Simulation summary

Crystal	Symmetry	Method	E_f [eV/atom]
orthorhombic Cd1 Ga1 Ru1	No. 63	PET-OMat-S (machine-learned potential)	0.01